DFT results

According to r2SCAN+rVV10, trigonal Ba2AuSbO3 [P3m1] has a total magnetic moment per atom of 0.00 μB/atom.

According to PBEsol, trigonal Zr2TiN3 [P-3m1] has a lattice parameter along the a axis of 3.147 Å, a lattice parameter c of 7.675 Å, a mass density of 6.870 g/cm^3 and an average distance from each atom to its closest neighbor of 2.206 Å.

At the r2SCAN+rVV10 level, tetragonal Ca9Sb6O2 [I4/m] shows a mass density of 4.01 g/cm^3 and a cohesive energy (E_coh) of 4.14 eV/atom.

At the HSE06@PBE level, GaPSe4 [I-4] (-3.6% biaxial strain in the (001) plane) shows a calculated minimum direct band gap of 2.794 eV.

According to PBE, hexagonal CsInI4 [P6222] has a total magnetic moment per atom of 0.00 μB/atom.

According to r²SCAN, orthorhombic Na3BiO4 [Pmn21] has a formation energy per atom of -1.41 eV/atom. Experiment gives Na3BiO4 (P2/c) a formation enthalpy of -288 kcal/mol (298 K).

According to r²SCAN, rhombohedral Li3Ni2GaGe2 [R3m] has a mass density of 5.94 g/cm^3, an energy above the convex hull of competing phases of 47 meV atom⁻¹, a cohesive energy (E_coh) of 3.43 eV/atom and a DOS at E_F of 0.28 per eV per atom.

According to r2SCAN linear response, tetragonal Th2MnAs2O2 [P-4m2] has a width of the magnon spectrum calculated by linear response of 49 meV, a Curie-Weiss temperature from linear response of -507 K and a spin-wave velocity (linear response) of 18.4 km/s.

According to PBEsol, Ge substituting for Ga in In2GaTe2Se [P3m1] (1 in 4) has a lattice parameter along the a axis of 4.212 Å, a lattice parameter c of 10.24 Å, a mean distance between the dopant and its 6 nearest neighbours of 2.895 Å and a relative change in volume per atom of 0.132 %.

At the PBEsol level, trigonal ordered Sn0.25Si0.75 [P3m1] shows a formation energy per atom of 0.18 eV/atom.

At the r2SCAN+rVV10 level, KAgTe [Pnma] shows a formation energy per atom of -0.73 eV/atom.

At the r2SCAN+U level, triclinic CuNiF5 [P-1] shows a mass density of 3.80 g/cm^3 and a DOS at E_F of 0.20 per eV per atom.

At the r²SCAN level, TmHf5NiSb2 [Amm2] shows a mass density of 11.90 g/cm^3, an energy above the convex hull of competing phases of 55 meV atom⁻¹ and a DOS at E_F of 0.63 per eV per atom.

At the r²SCAN level, tetragonal TiCo2Rh [P4/mmm] shows a mass density of 8.77 g/cm^3, an energy above the convex hull of competing phases of 45 meV atom⁻¹, a cohesive energy (E_coh) of 5.27 eV/atom and a DOS at E_F of 0.55 per eV per atom.

At the PBE level, Sc2As [I4/mmm] shows a mass density of 4.56 g/cm^3, an energy above the convex hull of competing phases of 43 meV atom⁻¹, a cohesive energy (E_coh) of 4.69 eV/atom and a DOS at E_F of 1.30 per eV per atom.

According to HSE06, Tl3AsSe4 [R3m] has a calculated E_g^dir of 1.69 eV.

According to r2SCAN+rVV10, KRuO4F [R3] has an average volume per atom of 14.6 Å³ per atom.

According to r²SCAN, tetragonal ThPt2Al2 [P4/nmm] has a largest site-resolved magnetic moment of 0.08 μ_B, a spontaneous magnetization of 0.03 T, an absolute value of the spin polarization at E_F of 4 % and an energy gain of the FM state over the most stable alternative spin configuration of 4.8 meV per magnetic atom.

At the r²SCAN level, Chevrel-type NaMo6S8 shows a mass density of 5.10 g/cm^3, an energy above the convex hull of competing phases of 0 meV atom⁻¹, a cohesive energy (E_coh) of 4.79 eV/atom and a DOS at E_F of 0.56 per eV per atom.

According to r²SCAN, cubic W3Cu [Pm-3m] has an electron-phonon resistivity at 300 K of 11.6 μΩ·cm.

According to r2SCAN+rVV10, for the best-conducting or the mean polarisation, monoclinic Sc2HfSe4 [P21/m] (wavelength: 633, thickness: 200) has a lowest plasmon energy (best-conducting or mean polarization) of 1.56 eV.

According to r²SCAN, trigonal KInBr3 [P-3] has a formation energy per atom of -1.40 eV/atom.

According to r²SCAN, monoclinic Lu3FeO6 [Cm] has a mass density of 8.28 g/cm^3 and a cohesive energy (E_coh) of 6.67 eV/atom.

According to r2SCAN+rVV10, TlInSn2S4 [C2/m] has a lowest optical phonon frequency of 19 cm-1 and a max. Gamma-point phonon frequency (incl. LO/TO splitting) of 298 cm-1.

According to r²SCAN, K3VO4 [P213] has a mass density of 2.73 g/cm^3, an energy above the convex hull of competing phases of 17 meV atom⁻¹ and a cohesive energy (E_coh) of 4.68 eV/atom.

At the r²SCAN level, hexagonal YPt5 [P6/mmm] shows a formation energy per atom of -0.74 eV/atom.

At the r2SCAN+rVV10 level, rock-salt lead polonide (311) shows a surface energy σ of 0.44 J/m2.

At the r²SCAN level, monoclinic Mg(BF4)F [C2/c] shows an ε_inf of 1.83.

At the r²SCAN level, Ba11Ta4V4O31 [R-3m] shows a total magnetic moment per atom of 0.00 μB/atom.

According to r²SCAN, ZrPd4Cd3 [Im-3m] has an average volume per atom of 17.3 Å³ per atom.

At the r²SCAN level, rhombohedral GdYN2 [R-3m] shows a mass density of 7.57 g/cm^3, an energy above the convex hull of competing phases of 3 meV atom⁻¹, a cohesive energy (E_coh) of 6.30 eV/atom and a DOS at E_F of 0.01 per eV per atom.

At the r²SCAN level, RbN3 [P4/mmm] (at 8 GPa) shows a lattice parameter along the a axis of 3.373 Å, a lattice parameter c of 5.485 Å, a mass density of 3.393 g/cm^3, an average distance from each atom to its closest neighbor of 1.595 Å, a shortest Rb–neighbor distance in the first coordination shell of 2.854 Å and a maximum distance from Rb to its first-shell neighbors of 2.854 Å. Experiment gives RbN3 (I4/mcm) at ambient pressure a density of 2.79 g/cm³.